Simulation summary

| crystal | symmetry | functional | result |
|---|---|---|---|
| V21C20H | C2/m | r2SCAN | unit-cell volume 747.6 Å³; number of formula units Z 2; volume per atom 8.900 Å³ |
| C15 NbCo2 | - | r2SCAN | volume of the conventional unit cell 311.3 Å³; number of atoms in the cell 24; volume per atom 12.97 Å³ |
| Sb3Se8 | R-3, No. 148 | PBEsol | unit cell volume (hexagonal axes) 855.9 Å³; number of atoms in the cell 33 |
| Cu7GaAl4 | C2/m, No. 12 | r2SCAN | unit cell volume (Z = 2) 329.3 Å³ |
| cadmium telluride (CdTe) | Pbca, No. 61 | Stillinger-Weber (force field) | volume of the conventional unit cell 590.5 Å³; number of atoms in the cell 16 |
| AuGaTe2 | P3m1, No. 156 | PET-MAD-S 1.6 (machine-learned potential) | cell volume V 123.5 Å³; number of formula units Z 1; volume per atom 30.87 Å³ |
| BaMgIn2 | Fm-3m | TPSS | cell volume V (Z = 4) 470.6 Å³ |
| HfMoS | P4/nmm, No. 129 | r2SCAN+rVV10 | volume of the conventional unit cell 104.5 Å³; number of atoms in the cell 6 |